| Formula | Symmetry | System | Functional | Remark | Result |
|---|---|---|---|---|---|
| HfZrTi$_2$P$_2$ | No. 107 | - | r²SCAN | - | energy above the convex hull 9 meV atom⁻¹; crystal binding energy relative to isolated atoms 5.94 eV per atom; DOS(E$_F$) 0.42 per eV per atom; γ$_{bare}$ 6.00 mJ/(mol K²); volumetric mass density 7.28 g/cm^3; ΔE$_f$ with SOC -1.240 eV per atom |
| CoZn$_3$ | No. 139 | - | PBEsol+DMFT | - | Sommerfeld coefficient γ 8.308 mJ/(mol K²) |
| TiNb$_2$S$_4$ | No. 12 | - | r²SCAN | - | energy above the convex hull 33 meV atom⁻¹; crystal binding energy relative to isolated atoms 5.61 eV per atom; DOS(E$_F$) 0.32 per eV per atom; γ$_{bare}$ 5.32 mJ/(mol K²); volumetric mass density 4.87 g/cm^3 |
| Ti8PdAu3 | P4/mmm | - | r²SCAN | - | energy above the convex hull 51 meV atom⁻¹; crystal binding energy relative to isolated atoms 4.71 eV per atom; DOS(E$_F$) 0.53 per eV per atom; γ$_{bare}$ 14.9 mJ/(mol K²); volumetric mass density 8.93 g/cm^3; ΔE$_f$ with SOC -0.403 eV per atom |
| Ce12Re5C15 | P-62m | - | r²SCAN | - | energy above the convex hull 0.0 meV atom⁻¹; crystal binding energy relative to isolated atoms 6.64 eV per atom; DOS(E$_F$) 0.68 per eV per atom; γ$_{bare}$ 50.9 mJ/(mol K²); volumetric mass density 8.50 g/cm^3; ΔE$_f$ with SOC -0.396 eV per atom |
| alpha-Sr$_2$GeN$_2$ | - | - | r²SCAN | - | molar heat capacity at constant volume at 50 K 27.0 J/(mol K); molar heat capacity at constant volume at 100 K 61.5 J/(mol K); molar heat capacity at constant volume at 200 K 94.0 J/(mol K); molar heat capacity at constant volume at 298 K 107.5 J/(mol K); molar heat capacity at constant volume at 600 K 119.5 J/(mol K); molar heat capacity at constant volume at 1000 K 123.0 J/(mol K) |
| NiPd$_2$In$_3$ | No. 156 | - | PBEsol+DMFT | - | Sommerfeld coefficient γ 7.860 mJ/(mol K²) |
| NbMoCo6 | P4/mmm | - | PBEsol+DMFT | - | Sommerfeld coefficient γ 58.320 mJ/(mol K²) |
| MnNiPd14 | P4/mmm | - | r²SCAN | - | energy above the convex hull 12 meV atom⁻¹; crystal binding energy relative to isolated atoms 4.17 eV per atom; DOS(E$_F$) 1.05 per eV per atom; γ$_{bare}$ 39.8 mJ/(mol K²); volumetric mass density 11.33 g/cm^3 |
| Sr$_4$Ru$_6$O$_{18}$Cl | No. 197 | - | r²SCAN | - | energy above the convex hull 0.0 meV atom⁻¹; crystal binding energy relative to isolated atoms 5.17 eV per atom; DOS(E$_F$) 0.20 per eV per atom; γ$_{bare}$ 13.9 mJ/(mol K²); volumetric mass density 5.35 g/cm^3 |
| FeB-type ZrGe | - | - | r²SCAN, harmonic, at constant volume | - | harmonic heat capacity C$_V$ at 298 K (r2SCAN) 46.8 J/(mol K) |
| NbSiP | No. 129 | - | PBEsol+DMFT | - | Sommerfeld coefficient γ 2.064 mJ/(mol K²) |
| BaPrMn$_2$O$_5$ | No. 123 | - | r²SCAN | - | energy above the convex hull 0.0 meV atom⁻¹; DOS(E$_F$) 0.08 per eV per atom; γ$_{bare}$ 1.80 mJ/(mol K²); volumetric mass density 6.41 g/cm^3; μ$_{net}$ without 4f moments 0.00 μB per formula unit |
| Rh$_2$Cu$_2$Zn$_3$ | No. 166 | - | r²SCAN | - | energy above the convex hull 89 meV atom⁻¹; crystal binding energy relative to isolated atoms 3.55 eV per atom; DOS(E$_F$) 0.42 per eV per atom; γ$_{bare}$ 6.86 mJ/(mol K²); volumetric mass density 9.74 g/cm^3 |
| Y$_3$ZnTe$_2$ | No. 71 | - | r²SCAN+rVV10 | - | energy above the convex hull 52 meV atom⁻¹; crystal binding energy relative to isolated atoms 4.44 eV per atom; DOS(E$_F$) 0.49 per eV per atom; γ$_{bare}$ 6.90 mJ/(mol K²); volumetric mass density 5.86 g/cm^3; ΔE$_f$ with SOC -1.148 eV per atom |
| PrNiP | No. 194 | - | r²SCAN | - | energy above the convex hull 11 meV atom⁻¹; DOS(E$_F$) 0.64 per eV per atom; γ$_{bare}$ 4.56 mJ/(mol K²); volumetric mass density 6.84 g/cm^3 |
| SrFe$_3$(PO$_4$)$_3$ | No. 74 | - | r²SCAN+U | - | molar heat capacity at constant volume at 50 K 44 J/(mol K); molar heat capacity at constant volume at 100 K 131 J/(mol K); molar heat capacity at constant volume at 200 K 251 J/(mol K); molar heat capacity at constant volume at 298 K 319 J/(mol K); molar heat capacity at constant volume at 600 K 414 J/(mol K); molar heat capacity at constant volume at 1000 K 450 J/(mol K) |
| Er$_2$Au | No. 62 | - | r²SCAN | 4f levels left out | energy above the convex hull 0.0 meV atom⁻¹; DOS(E$_F$) 0.79 per eV per atom; γ$_{bare}$ 5.61 mJ/(mol K²); volumetric mass density 11.73 g/cm^3; ΔE$_f$ with SOC -0.764 eV per atom |
| Zn$_2$GaCr$_3$Se$_8$ | No. 166 | - | r²SCAN | - | molar heat capacity at constant volume at 50 K 92 J/(mol K); molar heat capacity at constant volume at 100 K 217 J/(mol K); molar heat capacity at constant volume at 200 K 304 J/(mol K); molar heat capacity at constant volume at 298 K 328 J/(mol K); molar heat capacity at constant volume at 600 K 343 J/(mol K); molar heat capacity at constant volume at 1000 K 347 J/(mol K) |
| Sn$_4$BiSbTe$_2$ | No. 10 | - | r²SCAN+rVV10 | - | energy above the convex hull 63 meV atom⁻¹; crystal binding energy relative to isolated atoms 3.11 eV per atom; DOS(E$_F$) 0.58 per eV per atom; γ$_{bare}$ 11.04 mJ/(mol K²); volumetric mass density 7.26 g/cm^3; ΔE$_f$ with SOC -0.077 eV per atom |
| Y$_2$Cr$_2$C$_3$ | No. 12 | - | r²SCAN | - | S$_{vib}$(50 K) 7.0 J/(mol K); S$_{vib}$(100 K) 31.5 J/(mol K); S$_{vib}$(200 K) 88.2 J/(mol K); S$_{vib}$(298 K) 137.9 J/(mol K); S$_{vib}$(600 K) 243.6 J/(mol K); S$_{vib}$(1000 K) 329.0 J/(mol K) |
| NiCuAuZn | Pmmm | - | r²SCAN | - | energy above the convex hull 15 meV atom⁻¹; crystal binding energy relative to isolated atoms 3.50 eV per atom; DOS(E$_F$) 0.25 per eV per atom; γ$_{bare}$ 2.32 mJ/(mol K²); volumetric mass density 12.18 g/cm^3; ΔE$_f$ with SOC -0.153 eV per atom |
| Sr$_9$Bi$_3$N$_2$ | No. 164 | - | r²SCAN+rVV10 | - | energy above the convex hull 46 meV atom⁻¹; crystal binding energy relative to isolated atoms 3.44 eV per atom; DOS(E$_F$) 0.22 per eV per atom; γ$_{bare}$ 7.3 mJ/(mol K²); volumetric mass density 5.48 g/cm^3; ΔE$_f$ with SOC -0.937 eV per atom |
| CoRu5Sn6 | C2/m | +1.2% biaxial strain in the (001) plane | PBEsol+DMFT | - | Sommerfeld coefficient γ 72.59 mJ/(mol K²) |